Calculated properties

Compound  Space group  Method  Remark  Result
V4Mo3Ru  P4/mmm  OFR2  -  volume of the unit cell 111.4 Å³; number of formula units Z 1
In2ClBr  R-3m, rhombohedral  MS2  -  conventional cell volume (hexagonal axes) 403.6 Å³; number of formula units Z 3; volume per atom 33.63 Å³
TaVSi2SbP  P4mm, tetragonal  SevenNet-0 (machine-learned potential)  doubtful: it relaxed to a cell whose proportions differ from the given one's by over 8%  volume of the unit cell (Z = 1) 99.29 Å³
TiCr3N4  Pm-3m, cubic  BEEF-vdW  not the ground state  volume of the unit cell (8 atoms) 73.74 Å³; volume per atom 9.218 Å³